Crystal  Symmetry  System  Functional  Result
MgAs2O6  P321  non-spin-polarized  r2SCAN+U  E_f -1.8 eV atom⁻¹
BaSn2O3 (010) surface  C2/c  terminated by Ba over O, from the bulk band edges  HSE  surface ionisation energy 2.1 eV